First-principles data

We ran r²SCAN on tetragonal Mg2Co5ZnB2 (P4/mbm) and found that its V/N is 10.8 A^3/atom.